DFT results

| crystal | space group | method | result |
|---|---|---|---|
| Al3AuSm | I4mm, #107 | r2SCAN meta-GGA | unit cell volume (Z = 2) 198.3 Å³ |
| Ga3La2Sr | P4/mmm, #123 | DFT (PBEsol) | unit cell volume (6 atoms) 158.4 Å³ |
| C2NbTi | P4/mmm, #123 | revTPSS | unit cell volume (4 atoms) 42.63 Å³; volume per atom 10.66 Å³ |
| MgPb3Se6Sn2 | P3m1, #156 | N12 | unit cell volume (Z = 1) 320.7 Å³; volume per atom 26.72 Å³ |
| AuC4Cs3N4 | R3c, #161 | HISS+SOC | unit cell volume (hexagonal axes, 72 atoms) 1878 Å³; volume per atom 26.08 Å³ |
| AuCoFe3Pd | Amm2, #38 | PET-OMat-S (machine-learned potential) | unit cell volume 160.3 Å³; number of atoms in the cell 12 |
| Hf2N3Zr2 | R3m, #160 | r2SCAN meta-GGA | unit cell volume (hexagonal axes) 283.5 Å³; number of formula units Z 3; volume per atom 13.50 Å³ |
| Cd8NbP32Si16Zn7 | I-4, #82 | r2SCAN meta-GGA | unit cell volume 2583 Å³; number of atoms in the cell 128 |
| GaInMgO4 | R3m, #160 | DFT-LDA | unit cell volume (hexagonal axes, 21 atoms) 237.0 Å³ |
| AgAu3Cs6I2 | C2, #5 | DFT (PBEsol) | unit cell volume (Z = 2) 1199 Å³ |
| OSZn2 | Cm, #8 | DFT (PBEsol) | unit cell volume 240.9 Å³; number of atoms in the cell 16 |
| CuPt-ordered GaInP2 | - | MS2 | unit cell volume (hexagonal axes) 277.4 Å³; number of formula units Z 3 |
| Nb2WSe2S4 | Cm | r2SCAN+D4 | unit cell volume (18 atoms) 362.0 Å³; volume per atom 20.11 Å³ |
| Al2Ca2InS8V | P-42m, #111 | PET-OMat-S (machine-learned potential) | unit cell volume 328.0 Å³; number of formula units Z 1 |
| Ruddlesden-Popper strontium orthotitanate | I4/mmm, #139 | r2SCAN meta-GGA | unit cell volume 190.3 Å³; number of atoms in the cell 14 |
| MgSe3Zn2 | Cc, #9 | r2SCAN meta-GGA | unit cell volume (24 atoms) 573.4 Å³; volume per atom 23.89 Å³ |